Computed values

Calculations on Sr₂Ni₂GaGe in P4mm with optB86b-vdW yield a mean density of states in a window of roughly ±0.2 eV centred on EF of 0.834 states/eV per atom.

With DFT-r2SCAN, we obtain for NiTi6N4 in Cmcm a 11 component of the elastic stiffness tensor in Voigt notation of 419 GPa, a 12 component of the elastic stiffness tensor in Voigt notation of 176 GPa, a 13 component of the elastic stiffness tensor in Voigt notation of 125 GPa, a 22 component of the elastic stiffness tensor in Voigt notation of 407 GPa, a 23 component of the elastic stiffness tensor in Voigt notation of 140 GPa and a 33 component of the elastic stiffness tensor in Voigt notation of 427 GPa.

With HSE12, we obtain for Mg₃N₂ in P6₃/mmc (-2.25% biaxial strain parallel to (0001), zero out-of-plane strain) (remark: without LO-TO splitting) a highest phonon wavenumber at q = 0 (without LO–TO splitting) of 714 cm⁻¹.

With DFT-r2SCAN, we obtain for Y₆Ag₂N in P2₁/c a 11 component of the elastic stiffness tensor in Voigt notation of 114 GPa, a 12 component of the elastic stiffness tensor in Voigt notation of 40.9 GPa, a 13 component of the elastic stiffness tensor in Voigt notation of 56.5 GPa, a 22 component of the elastic stiffness tensor in Voigt notation of 98.0 GPa, a 23 component of the elastic stiffness tensor in Voigt notation of 39.6 GPa and a 33 component of the elastic stiffness tensor in Voigt notation of 95.9 GPa.

With DFT-r2SCAN, we obtain for Zn₂Ga₈Sn in Cmmm a reflectivity (450 nm) of 75 %, a reflectivity (550 nm) of 77 %, a reflectivity (633 nm) of 78 % and a reflectivity (650 nm) of 78 %.

With DFT-HSE06, we obtain for KGeF₆ in R3̄m a theoretical electronic band gap of 0.00 eV.

Calculations on InNbTe₂ in P6̄m2 with r²SCAN+rVV10 yield an indium 5s density of states at the Fermi energy per eV per indium atom of 0.14, an indium 5p density of states at the Fermi energy per eV per indium atom of 0.31, a niobium 4d density of states at the Fermi energy per eV per niobium atom of 1.01, a tellurium 5s density of states at the Fermi energy per eV per tellurium atom of 0.012 and a tellurium 5p density of states at the Fermi energy per eV per tellurium atom of 0.19.

With r²SCAN+SOC, we obtain for p-type carriers in luzonite Ga₃AlAs₄ a (S²σ/τ)_max at T = 300 K of 8.9 ×10¹⁰ W/(m K² s), a (S²σ/τ)_max at T = 600 K of 32 ×10¹⁰ W/(m K² s) and a (S²σ/τ)_max at T = 900 K of 65 ×10¹⁰ W/(m K² s).

Calculations on Sc₄CoSb in C2/c with DFT-r2SCAN yield a (ρλ)_max (worst transport axis) of 127 ×10⁻¹⁶ Ω m² and a current spin polarisation P of -26 %.

With DFT-r2SCAN, we obtain for Ca2InGa in P4/mmm a CIELAB lightness L* of 83, a CIELAB a* of 9, a CIELAB yellow-blue coordinate b* of 8 and a C* of 12.

Calculations on the (001) surface of La4In2O in I4/mmm with DFT-PBEsol yield a γ_surf of 0.61 J m⁻².

Calculations on rock-salt ThGe with DFT-r2SCAN yield a theoretical electronic band gap of 0.00 eV.

Calculations on ZrTiN₂ in P4/mmm with DFT-r2SCAN yield a C_abs/V of a small sphere in water (400–700 nm) of 49 μm²/μm³ and a C_abs/V of a small sphere in water (700–1350 nm) of 1.7 μm²/μm³.

With r²SCAN+SOC, we obtain for RhVO₄ in Cmcm an energy separation of the spin-split valence bands of 0.00 meV, a linear-in-k valence-band spin-splitting parameter of 0.00 eV Å, an energy separation of the spin-split conduction bands of 0.00 meV and a k-linear conduction-band spin-splitting coefficient of 0.00 eV Å.

Calculations on Y₂NiZnC in P4/mmm with DFT-r2SCAN yield a 4d orbital population per Y atom (occupied states) of 2.3, an Y 4d-band center vs. EF (occupied states) of -2.36 eV, a 3d orbital population per Ni atom (occupied states) of 8.7, a Ni 3d-band center vs. EF (occupied states) of -2.61 eV, a 3d orbital population per Zn atom (occupied states) of 9.9 and a Zn 3d-band center vs. EF (occupied states) of -7.46 eV.

With r²SCAN+rVV10, we obtain for C₁₅H₁₇NO₂S in P1̄ an energy separation between the two highest valence bands of 0.01 eV.